- Mn₅Co₄B₂ [I4₁/amd, #141]: r2SCAN in-plane strain for the best simple symmetry-conserving match to (001)-oriented GaAs 2.2 %